Computed values

Cu$_{2}$HgPbS$_{4}$ (I-42m) / PET-MAD-S 1.6 (machine-learned potential) / volume of the conventional unit cell (16 atoms): 355.1 Å³
Ni3Ti-type ZrPd$_{3}$ / BEEF-vdW / unit cell volume: 266.6 Å³ / number of atoms in the cell: 16
WGe$_{2}$SiO$_{8}$ (Cmm2) / DFT (PBEsol) / unit cell volume: 232.3 Å³ / number of atoms in the cell: 24
Sb$_{2}$S$_{3}$ (R-3m) / SevenNet-l3i5+D3(BJ) (machine-learned potential) / volume of the conventional unit cell (hexagonal axes): 345.6 Å³ / number of formula units Z: 3 / volume per atom: 23.04 Å³
C (Fd-3m) / rev-vdW-DF2 / cell volume: 45.59 Å³ / number of atoms in the cell: 8
Li2SiS3 (Pna21) / DFT (r2SCAN) / unit cell volume: 468.5 Å³ / number of atoms in the cell: 24
YCo4B (P6/mmm) / DFT (PBE) / unit-cell volume (12 atoms): 148.2 Å³ / volume per atom: 12.35 Å³
LaY$_{2}$Si$_{6}$ (R-3m) / r2SCAN-L / unit cell volume (hexagonal axes): 536.9 Å³ / number of formula units Z: 3
Sr$_{16}$AgCo$_{7}$Te$_{8}$O$_{48}$ (P-1) / r2SCAN+U / cell volume: 1021 Å³ / number of atoms in the cell: 80
AlB2-type HfB$_{2}$ (P6/mmm) / DFT (r2SCAN) / conventional cell volume (3 atoms): 29.58 Å³ / volume per atom: 9.859 Å³
NaZnAs (P4/nmm) / DFT (r2SCAN) / unit-cell volume: 121.0 Å³ / number of atoms in the cell: 6
La$_{4}$NbZrO$_{10}$ (Amm2) / DFT (PBEsol) / conventional cell volume (32 atoms): 545.4 Å³ / volume per atom: 17.05 Å³